Pd3Pt5 in Amm2 by EAM (force field) -> cell volume V 239.4 Å³, number of atoms in the cell 16
InGa3N2As2 in P3m1 by DFT (PBEsol) -> cell volume V (8 atoms) 140.8 Å³
O4 Sb1 Sc1 in Cmmm, No. 65 by hybrid DFT (HSE06) -> cell volume V (12 atoms) 141.6 Å³
Ag2 In1 S4 Sc1 in Imma, No. 74 by hybrid DFT (HSE06) -> cell volume V 632.0 Å³, number of formula units Z 4
L12 Ni3Pt in Pm-3m by DFT (r2SCAN) -> cell volume V (4 atoms) 47.56 Å³, volume per atom 11.89 Å³
Ag4 Cu1 In2 Ni1 in Pmm2, No. 25 by DFT (r2SCAN) -> cell volume V (8 atoms) 132.7 Å³
ZnC2 in P-6m2 by r²SCAN+rVV10 -> cell volume V 98.82 Å³, number of atoms in the cell 9
Zn1 Zr2 in I4/mmm, No. 139 by DFT (r2SCAN) -> cell volume V (Z = 2) 122.4 Å³
Fe2 Ni1 in P-3m1, No. 164 by EAM (force field) -> cell volume V (3 atoms) 32.95 Å³
As2 O1 Si2 in Cmc2₁, No. 36 by DFT (PBE) -> cell volume V (Z = 4) 419.9 Å³
Mo1 N2 Zr1 in P-6m2, No. 187 by DFT (PBE) -> cell volume V 44.05 Å³, number of formula units Z 1, volume per atom 11.01 Å³
Al2 B2 Ga1 N1 P4 in Imm2, No. 44 by PET-MAD-S 1.6 (machine-learned potential) -> cell volume V 293.6 Å³, number of formula units Z 2, volume per atom 14.68 Å³
Ba2 Ir1 Mn1 O6 in I4/mmm, No. 139 by PBE+U -> cell volume V 281.0 Å³, number of formula units Z 2
CuFeSe2 in P-42m by r²SCAN+rVV10 -> cell volume V (8 atoms) 166.6 Å³
Ag4 Ge2 Sr3 in C2/m, No. 12 by DFT (r2SCAN) -> cell volume V 472.7 Å³, number of formula units Z 2
Fe1 Li5 N3 in C2/m, No. 12 by DFT (r2SCAN) -> cell volume V 323.3 Å³, number of formula units Z 4, volume per atom 8.980 Å³